First-principles data

1. CoRh in P4/nmm: DFT-LDA volume of the unit cell 46.80 Å³, number of atoms in the cell 4
2. TaMo2 in Fmmm: DFT (PBE) conventional cell volume (Z = 4) 198.2 Å³, volume per atom 16.51 Å³